First-principles data

Rh at the Cu position (Rh_Cu) in Cu3In2GaSe6 (space group C2, no. 5) was studied in the study of a defect (r²SCAN, against HSE06's band edges), where its defect's formation energy in mid-gap, under the growth that favours it equals 1.56 eV. Within r²SCAN with spin–orbit coupling, MnNiPtAl (space group I-4m2) is found to have an orbital moments (spins along a, Pt) of 0.032 μB. Within SevenNet-0 (machine-learned potential), Sr2ZrSnO6 (space group Pm, no. 6) is found to have a volume of 19.0 Å³ per atom. SrAg6Al6 (space group Immm, no. 71) was studied in r2SCAN meta-GGA, where its interband ε2 (3 eV) equals 11 and its interband ε2 (5 eV) equals 4.1.